{"compound": "Sr₃In₄Ga₂", "space_group": "C2/m, No. 12", "method": "GGA-PBEsol", "unit-cell volume [Å³]": 498.3, "number of atoms in the cell": 18, "volume per atom [Å³]": 27.68}
{"compound": "CoMg₃O₄", "space_group": "Pm, No. 6", "method": "MACE-MPA-0 (machine-learned potential)", "unit-cell volume [Å³]": 97.33, "number of formula units Z": 1}
{"compound": "CaAlTaO5", "space_group": "C2/c", "method": "GGA-PBEsol", "unit-cell volume [Å³]": 401.4, "number of formula units Z": 4}
{"compound": "ScAlO₃", "space_group": "R3c, No. 161", "method": "DFT-LDA", "unit-cell volume (hexagonal axes) [Å³]": 285.0, "number of atoms in the cell": 30}
{"compound": "Hg2Zn5S4Se3", "space_group": "R3m", "method": "Stillinger-Weber (force field)", "unit-cell volume (hexagonal axes) [Å³]": 946.1, "number of formula units Z": 3}
{"compound": "LiNiPt₂O₆", "space_group": "C2/m, No. 12", "method": "r²SCAN", "unit-cell volume (20 atoms) [Å³]": 229.8}
{"compound": "Mn₂FeSi", "space_group": "I4̄m2, No. 119", "method": "r²SCAN", "unit-cell volume [Å³]": 95.28, "number of atoms in the cell": 8}
{"compound": "TlSbSe₂", "space_group": "P1̄, No. 2", "method": "r²SCAN+rVV10", "unit-cell volume (Z = 4) [Å³]": 465.0}
{"compound": "AgHgN", "space_group": "P6̄m2, No. 187", "method": "DFT-LDA", "unit-cell volume [Å³]": 53.28, "number of atoms in the cell": 3}
{"compound": "In5N2As3", "space_group": "I-4m2", "method": "GGA-PBEsol", "unit-cell volume [Å³]": 444.2, "number of atoms in the cell": 20}
{"compound": "MgZrRhIn", "space_group": "F4̄3m, No. 216", "method": "SevenNet-0 (machine-learned potential)", "unit-cell volume [Å³]": 296.8, "number of atoms in the cell": 16}
{"compound": "In₆P₄SbAs", "space_group": "Cm, No. 8", "method": "PET-MAD-S 1.6+D3(BJ) (machine-learned potential)", "unit-cell volume (24 atoms) [Å³]": 651.9}
{"compound": "Ba₈Sr₆Ir", "space_group": "R3̄, No. 148", "method": "r²SCAN", "unit-cell volume (hexagonal axes) [Å³]": 2663, "number of formula units Z": 3, "volume per atom [Å³]": 59.18}
{"compound": "orthorhombic Ru₂Si₃", "method": "optB86b-vdW", "unit-cell volume (40 atoms) [Å³]": 554.4}
{"compound": "NaPbSb", "space_group": "F4̄3m, No. 216", "method": "BEEF-vdW", "unit-cell volume [Å³]": 433.7, "number of atoms in the cell": 12, "volume per atom [Å³]": 36.14}
{"compound": "Sn2Sc2SeTe4", "space_group": "Cm", "method": "GGA-PBEsol", "unit-cell volume [Å³]": 530.1, "number of atoms in the cell": 18}
{"compound": "W₂B", "space_group": "Pbcn, No. 60", "method": "GGA-PBEsol", "unit-cell volume [Å³]": 154.9, "number of formula units Z": 4, "volume per atom [Å³]": 12.91}
{"compound": "MgV₅O₁₀", "space_group": "P1̄, No. 2", "method": "r²SCAN", "unit-cell volume [Å³]": 162.1, "number of atoms in the cell": 16}
{"compound": "Hf₃SnSi", "space_group": "Cmmm, No. 65", "method": "r²SCAN", "unit-cell volume [Å³]": 397.6, "number of atoms in the cell": 20, "volume per atom [Å³]": 19.88}
{"compound": "BeTe", "space_group": "F4̄3m, No. 216", "method": "HSE", "unit-cell volume [Å³]": 178.4, "number of atoms in the cell": 8, "volume per atom [Å³]": 22.30}
{"compound": "Ga₂AlP₃", "space_group": "Cmc2₁, No. 36", "method": "GFN1-xTB (tight binding)", "unit-cell volume (24 atoms) [Å³]": 530.6}
{"compound": "Cs₂SCl₄Br₂", "space_group": "I4/mmm, No. 139", "method": "PET-MAD-S 1.6 (machine-learned potential)", "unit-cell volume [Å³]": 572.3, "number of atoms in the cell": 18, "volume per atom [Å³]": 31.80}
{"compound": "MgWO₄", "space_group": "C2/c, No. 15", "method": "r²SCAN+rVV10", "unit-cell volume [Å³]": 279.8, "number of formula units Z": 4}
{"compound": "Pb₂B₂O₅", "space_group": "P2₁/c, No. 14", "method": "r²SCAN+rVV10", "unit-cell volume [Å³]": 492.8, "number of atoms in the cell": 36}
{"compound": "C₂H₉N₄O₄P", "space_group": "Cc, No. 9", "method": "MACE-MPA-0+D3(BJ) (machine-learned potential)", "unit-cell volume (Z = 4) [Å³]": 761.6}
{"compound": "LaAlSb₂S₆", "space_group": "R3m, No. 160", "method": "DFT-LDA", "unit-cell volume (hexagonal axes) [Å³]": 681.4, "number of formula units Z": 3}
{"compound": "Zr₄PdAg", "space_group": "Cmmm, No. 65", "method": "r²SCAN", "unit-cell volume [Å³]": 247.9, "number of atoms in the cell": 12}
{"compound": "rhombohedral InSe", "method": "vdW-DF2", "unit-cell volume (hexagonal axes, 12 atoms) [Å³]": 405.8, "volume per atom [Å³]": 33.82}
{"compound": "Ag₂PdO₂", "space_group": "Immm, No. 71", "method": "optB86b-vdW", "unit-cell volume (10 atoms) [Å³]": 136.3}
{"compound": "AgCu₆In", "space_group": "P6̄m2, No. 187", "method": "HSE", "unit-cell volume [Å³]": 111.1, "number of formula units Z": 1}
{"compound": "AuAl", "space_group": "Pnma, No. 62", "method": "PET-OMat-S (machine-learned potential)", "unit-cell volume [Å³]": 140.3, "number of atoms in the cell": 8}
{"compound": "Ac3Mg2Au3In", "space_group": "Amm2", "method": "r²SCAN", "unit-cell volume [Å³]": 493.2, "number of formula units Z": 2}